First-principles data

Within r2SCAN shifted to the HSE06 gap, LaCrOS<sub>2</sub> (space group Pnma) is found to have a calculated excess of the optical onset over the energy gap of 0.47 eV, a photon energy hν at the 10 per micron onset of direct absorption of 2.62 eV, an α<sub>dir</sub>(589 nm) of 0.00 per μm and a theoretical maximum power conversion efficiency of a 0.5 μm thick solar cell from direct absorption of 9.5 %.
LiFe<sub>3</sub>Cl<sub>8</sub> (space group C2/m) was studied in r2SCAN+U+rVV10 shifted to the HSE06 gap, where its calculated excess of the optical onset over the energy gap equals 0.08 eV, its photon energy hν at the 10 per micron onset of direct absorption equals 3.17 eV, its α<sub>dir</sub>(589 nm) equals 7.0 per μm and its theoretical maximum power conversion efficiency of a 0.5 μm thick solar cell from direct absorption equals 22.7 %.
Within r2SCAN+rVV10 shifted to the HSE06 gap, KPuGeS<sub>3</sub> (space group P2<sub>1</sub>/m) is found to have a calculated excess of the optical onset over the energy gap of 0.16 eV, an α<sub>dir</sub>(589 nm) of 5.5 per μm and a theoretical maximum power conversion efficiency of a 0.5 μm thick solar cell from direct absorption of 27.1 %.
Within r2SCAN+U shifted to the HSE06 gap, PrCoIrO<sub>6</sub> (space group P312) (remark: 4f levels left out) is found to have a calculated excess of the optical onset over the energy gap of 0.15 eV, a photon energy hν at the 10 per micron onset of direct absorption of 2.01 eV, an α<sub>dir</sub>(589 nm) of 8.2 per μm and a theoretical maximum power conversion efficiency of a 0.5 μm thick solar cell from direct absorption of 22.1 %.
Within r2SCAN+U shifted to the HSE06 gap, NiV<sub>2</sub>(PO<sub>4</sub>)<sub>3</sub> (space group P-1) is found to have a calculated excess of the optical onset over the energy gap of 0.01 eV, a photon energy hν at the 10 per micron onset of direct absorption of 1.54 eV, an α<sub>dir</sub>(589 nm) of 3.0 per μm and a theoretical maximum power conversion efficiency of a 0.5 μm thick solar cell from direct absorption of 24.5 %.
Within r2SCAN+rVV10 shifted to the HSE06 gap, C<sub>14</sub>H<sub>8</sub>Cl<sub>2</sub> (space group P-1) is found to have a calculated excess of the optical onset over the energy gap of 0.09 eV, a photon energy hν at the 10 per micron onset of direct absorption of 2.49 eV, an α<sub>dir</sub>(589 nm) of 0.00 per μm and a theoretical maximum power conversion efficiency of a 0.5 μm thick solar cell from direct absorption of 13.3 %.
Sr<sub>2</sub>ZnBiAs (space group P2<sub>1</sub>/m) was studied in r2SCAN+rVV10 shifted to the HSE06 gap, where its calculated excess of the optical onset over the energy gap equals 0.12 eV, its photon energy hν at the 10 per micron onset of direct absorption equals 1.71 eV, its α<sub>dir</sub>(589 nm) equals 29 per μm and its theoretical maximum power conversion efficiency of a 0.5 μm thick solar cell from direct absorption equals 18.7 %.
Within r2SCAN+rVV10 shifted to the HSE06 gap, K<sub>4</sub>Au<sub>2</sub>SbP (space group Amm2) is found to have a calculated excess of the optical onset over the energy gap of 0.43 eV, a photon energy hν at the 10 per micron onset of direct absorption of 2.44 eV, an α<sub>dir</sub>(589 nm) of 1.6 per μm and a theoretical maximum power conversion efficiency of a 0.5 μm thick solar cell from direct absorption of 20.7 %.
Within r2SCAN+rVV10 shifted to the HSE06 gap, VTc<sub>2</sub>O<sub>8</sub> (space group C2/m) is found to have a calculated excess of the optical onset over the energy gap of 0.23 eV, a photon energy hν at the 10 per micron onset of direct absorption of 1.06 eV, an α<sub>dir</sub>(589 nm) of 57 per μm and a theoretical maximum power conversion efficiency of a 0.5 μm thick solar cell from direct absorption of 21.6 %.
RbAuThSe<sub>3</sub> (space group Cmcm) was studied in r2SCAN+rVV10 shifted to the HSE06 gap, where its calculated excess of the optical onset over the energy gap equals 0.17 eV, its photon energy hν at the 10 per micron onset of direct absorption equals 3.23 eV, its α<sub>dir</sub>(589 nm) equals 0.00 per μm and its theoretical maximum power conversion efficiency of a 0.5 μm thick solar cell from direct absorption equals 9.9 %.
Within r2SCAN+U+rVV10 shifted to the HSE06 gap, LiTl<sub>2</sub>VBr<sub>6</sub> (space group P-1) is found to have a calculated excess of the optical onset over the energy gap of 0.20 eV, a photon energy hν at the 10 per micron onset of direct absorption of 4.42 eV, an α<sub>dir</sub>(589 nm) of 0.00 per μm and a theoretical maximum power conversion efficiency of a 0.5 μm thick solar cell from direct absorption of 5.3 %.
Y<sub>2</sub>MnScS<sub>6</sub> (space group P2<sub>1</sub>/c) was studied in r2SCAN shifted to the HSE06 gap, where its calculated excess of the optical onset over the energy gap equals 0.02 eV, its photon energy hν at the 10 per micron onset of direct absorption equals 2.03 eV, its α<sub>dir</sub>(589 nm) equals 11 per μm and its theoretical maximum power conversion efficiency of a 0.5 μm thick solar cell from direct absorption equals 30.8 %.
Within r2SCAN shifted to the HSE06 gap, SrGeF (space group R-3m) is found to have a calculated excess of the optical onset over the energy gap of 0.54 eV, a photon energy hν at the 10 per micron onset of direct absorption of 1.89 eV, an α<sub>dir</sub>(589 nm) of 16 per μm and a theoretical maximum power conversion efficiency of a 0.5 μm thick solar cell from direct absorption of 20.9 %.
CeBr<sub>3</sub>F (space group Pmma) was studied in r2SCAN+rVV10 shifted to the HSE06 gap, where its calculated excess of the optical onset over the energy gap equals 0.10 eV, its photon energy hν at the 10 per micron onset of direct absorption equals 1.86 eV, its α<sub>dir</sub>(589 nm) equals 29 per μm and its theoretical maximum power conversion efficiency of a 0.5 μm thick solar cell from direct absorption equals 27.9 %.
Within r2SCAN+rVV10 shifted to the HSE06 gap, PbHSe (space group P2<sub>1</sub>/c) is found to have a calculated excess of the optical onset over the energy gap of 0.02 eV, a photon energy hν at the 10 per micron onset of direct absorption of 2.26 eV and a theoretical maximum power conversion efficiency of a 0.5 μm thick solar cell from direct absorption of 26.3 %.
Within r2SCAN+U shifted to the HSE06 gap, TiNb3O2Cl7 (space group C2/c) is found to have a calculated excess of the optical onset over the energy gap of 0.16 eV, a photon energy hν at the 10 per micron onset of direct absorption of 2.82 eV, an α<sub>dir</sub>(589 nm) of 1.7 per μm and a theoretical maximum power conversion efficiency of a 0.5 μm thick solar cell from direct absorption of 17.9 %.